Computed values

crystal, symmetry, method, elastic modulus c44 [GPa], elastic modulus c55 [GPa], elastic modulus c66 [GPa]
CdNaP, "Pnma, #62", DFT (r2SCAN), 29.7, 29.4, 17.5